Simulation summary

formula & space group & theory & result \\
\hline
SnTi4Zr12Ba15O48 & R3m, No. 160 & r²SCANh & cell volume (hexagonal axes, Z = 3) 3430 Å³ \\
minium (Pb3O4) & - & BEEF-vdW & volume of the unit cell 567.3 Å³; number of formula units Z 4 \\
Ba2FeTiO6 & R-3m & r²SCAN+U & unit cell volume (hexagonal axes) 805.8 Å³; number of atoms in the cell 60 \\
BiAlSr2O6 & Fm-3m, No. 225 & PET-OMat-S (machine-learned potential) & unit cell volume (40 atoms) 524.0 Å³ \\
Bi3Pt4Sb5 & P-1, No. 2 & DFT-r2SCAN & cell volume (Z = 2) 585.8 Å³; volume per atom 24.41 Å³ \\
NaClF & I4/mmm, No. 139 & DFT-HSE06 & unit-cell volume 213.8 Å³; number of formula units Z 4 \\
RhPt2CoFe6 & P4mm, No. 99 & SevenNet-0 (machine-learned potential) & unit cell volume (10 atoms) 127.5 Å³ \\
Mo2NbTa & P2/m, No. 10 & PET-MAD-S 1.6 (machine-learned potential) & volume of the unit cell 67.09 Å³; number of atoms in the cell 4; volume per atom 16.77 Å³ \\
Al4AuLaGe2 & R-3m, No. 166 & DFT-r2SCAN & unit cell volume (hexagonal axes) 499.7 Å³; number of formula units Z 3 \\
WAlO4 & C2/m, No. 12 & r²SCAN+U+rVV10 & conventional cell volume (Z = 4) 236.6 Å³; volume per atom 9.860 Å³ \\
CoRu3 & Immm, No. 71 & MACE-MPA-0 (machine-learned potential) & cell volume 107.2 Å³; number of formula units Z 2 \\
body-centered cubic Pd & - & EAM (force field) & cell volume 30.34 Å³; number of atoms in the cell 2; volume per atom 15.17 Å³ \\